Within HSE06 hybrid DFT, Sr2CuSi2O7 (P-421m) is found to have a unit cell volume (24 atoms) of 335.0 Å³.
Mg₂TaCu (I4/mmm, tetragonal) was studied in r2SCAN meta-GGA, where its unit cell volume equals 274.4 Å³, its number of atoms in the cell equals 16 and its volume per atom equals 17.15 Å³.
Within WC, cubic Laves phase HfZn₂ is found to have a cell volume (24 atoms) of 377.9 Å³.
FeCo2Ga (Fm-3m) was studied in SOGGA, where its unit cell volume equals 177.4 Å³ and its number of formula units Z equals 4.
In₃GaAl₂P₆ (C222, orthorhombic) was studied in PET-OMAD-S (machine-learned potential), where its conventional cell volume (24 atoms) equals 545.6 Å³.
Within GGA-PBEsol, BaPtGe (P213) is found to have a unit cell volume (12 atoms) of 305.1 Å³ and a volume per atom of 25.43 Å³.
Ti₂VIn (P4/mmm, tetragonal) was studied in r2SCAN meta-GGA, where its conventional cell volume equals 69.68 Å³ and its number of atoms in the cell equals 4.
Within r2SCAN meta-GGA, K₄Cu₃Zn₄Ge₃As₁₃ (R3, rhombohedral) is found to have a conventional cell volume (hexagonal axes, Z = 3) of 1773 Å³.
Li3Al2RhO6 (C2/m) was studied in r2SCAN meta-GGA, where its unit-cell volume (Z = 2) equals 203.3 Å³ and its volume per atom equals 8.470 Å³.
Ga₂RuO₆ (Pnnm, orthorhombic) was studied in r2SCAN meta-GGA, where its cell volume equals 216.4 Å³ and its number of atoms in the cell equals 18.
MgPt₂In₃ (Pmc2₁, orthorhombic) was studied in r2SCAN meta-GGA, where its unit cell volume equals 238.9 Å³ and its number of formula units Z equals 2.
half-Heusler TiPtGe (F4̄3m, cubic) was studied in PET-OMAD-S (machine-learned potential), where its cell volume (Z = 4) equals 207.2 Å³.
Sc₂CoPd (P4/mmm, tetragonal) was studied in r2SCAN meta-GGA, where its conventional cell volume (Z = 1) equals 66.96 Å³ and its volume per atom equals 16.74 Å³.
RbAg₃Te₂ (P3̄m1, trigonal) was studied in r2SCAN+D4, where its cell volume V equals 211.6 Å³, its number of atoms in the cell equals 6 and its volume per atom equals 35.27 Å³.
WSe₂ (R3m, rhombohedral) was studied in HSE06+D3, where its unit cell volume (hexagonal axes, Z = 3) equals 170.8 Å³.
Cu₂MnTiS₄ (Fmm2, orthorhombic) was studied in r2SCAN meta-GGA, where its unit cell volume (32 atoms) equals 615.7 Å³.
PtZrSnSe₆ (P3̄1m, trigonal) was studied in r2SCAN+rVV10, where its unit cell volume (18 atoms) equals 447.1 Å³.
SrAl (R3̄m, rhombohedral) was studied in GGA-PBEsol, where its unit cell volume (hexagonal axes, 12 atoms) equals 428.8 Å³.
Within r2SCAN+D4, LiAsTeS (Pm, monoclinic) is found to have a volume of the conventional unit cell (Z = 1) of 94.84 Å³ and a volume per atom of 23.71 Å³.
Cs₃RbK₂Bi₂ (P3m1, trigonal) was studied in HSE06 hybrid DFT, where its volume of the unit cell (8 atoms) equals 424.8 Å³.
CaSn₄ (I4/mmm, tetragonal) was studied in MS1, where its conventional cell volume equals 302.0 Å³ and its number of atoms in the cell equals 10.
Within HSE06 hybrid DFT, PtPd₆Cu (Fm3̄m, cubic) is found to have a unit cell volume of 467.2 Å³ and a number of formula units Z of 4.
Within PET-OMAD-S (machine-learned potential), Ti6C5N (C2/m) is found to have a volume of the unit cell (24 atoms) of 234.6 Å³ and a volume per atom of 9.777 Å³.
Within SevenNet-0 (machine-learned potential), BaPbHf₂O₆ (P4/mmm, tetragonal) is found to have a unit cell volume of 146.0 Å³ and a number of atoms in the cell of 10.
Within PET-MAD-S 1.6 (machine-learned potential), GaAl3Sb4 (P-4m2) is found to have a cell volume (8 atoms) of 235.2 Å³ and a volume per atom of 29.40 Å³.
Within GGA-PBEsol, Cs₂AgAuTiS₄ (C222, orthorhombic) is found to have a unit-cell volume (Z = 2) of 475.7 Å³.
Within PET-OMAD-S (machine-learned potential), InGeBi (Cm) is found to have a volume of the unit cell (12 atoms) of 309.0 Å³.
Within r2SCAN+U, NiMn₂WO₆ (R3, rhombohedral) is found to have a volume of the conventional unit cell (hexagonal axes, Z = 3) of 334.8 Å³.
Ba2CoO3 (Immm) was studied in r2SCAN meta-GGA, where its volume of the unit cell equals 201.8 Å³ and its number of atoms in the cell equals 12.
InBiF4 (P21) was studied in GGA-PBE, where its conventional cell volume (Z = 2) equals 266.7 Å³.
C₄H₁₈Cl₂CuN₁₀O₂ (P1̄, triclinic) was studied in r2SCAN+rVV10, where its volume of the unit cell equals 669.0 Å³ and its number of formula units Z equals 2.
Within MACE-MPA-0 (machine-learned potential), MoAl2 (P6422) is found to have a unit cell volume of 137.7 Å³ and a number of atoms in the cell of 9.